PBEsol+DMFT predicts that orthorhombic PdTi martensite has an electronic heat capacity coefficient γ of 7.106 mJ/(mol K²).
PBEsol+DMFT predicts that Co2S (Cmcm) (+1.5% shear deformation between [001] and [100]) has an electronic heat capacity coefficient γ of 8.457 mJ/(mol K²).
PBEsol+DMFT predicts that CoFeCrYC (Pmmm) ((001) plane strained biaxially by -4.5%) has an electronic heat capacity coefficient γ of 25.305 mJ/(mol K²).
PBEsol+DMFT predicts that Ti4S5Se2Te (P3m1) (cell parameters taken from Mo4S5Se2Te) has an electronic heat capacity coefficient γ of 30.61 mJ/(mol K²).
PBEsol+DMFT predicts that Ti2ZrScP2 (I4mm) has an electronic heat capacity coefficient γ of 13.362 mJ/(mol K²).
PBEsol+DMFT predicts that a (110) slab of Pt2RuSc3 (P4/mmm) (t_film = 7.0 Å) has an electronic heat capacity coefficient γ of 12.684 mJ/(mol K²).
PBEsol+DMFT gives CoCaSb2 (P4/nmm) an electronic heat capacity coefficient γ of 11.632 mJ/(mol K²).
PBEsol+DMFT predicts that Ti2CoNiSi2 (R3m) (+3% biaxial strain in the (0001) plane, other dimensions held) has an electronic heat capacity coefficient γ of 13.140 mJ/(mol K²).
PBEsol+DMFT gives Ga2NiRhSr (I-4m2) an electronic heat capacity coefficient γ of 3.870 mJ/(mol K²).
PBEsol+DMFT gives a (101) slab of Cr2MoW3 (P4/mmm) (t_film = 11.6 Å) an electronic heat capacity coefficient γ of 20.328 mJ/(mol K²).
PBEsol+DMFT predicts that YTiB4 (Immm) has an electronic heat capacity coefficient γ of 3.942 mJ/(mol K²).
PBEsol+DMFT gives CdNi2AuN (P4/mmm) an electronic heat capacity coefficient γ of 14.190 mJ/(mol K²).